r²SCANh predicts that triclinic NaYbP2S6 (space group P-1) has a cell volume of 447.2 Å³, a number of formula units Z of 2 and a volume per atom of 22.36 Å³. r2SCAN gives InTiO3 (space group Pm-3m) a cell volume of 58.47 Å³ and a number of formula units Z of 1. r2SCAN predicts that monoclinic PbGe5SSe5 (space group Pm) has a cell volume of 292.4 Å³, a number of formula units Z of 1 and a volume per atom of 24.37 Å³. CHGNet 0.3.0 (machine-learned potential) predicts that trigonal Cd2AsCl (space group P3m1) has a cell volume of 125.1 Å³ and a number of atoms in the cell of 4.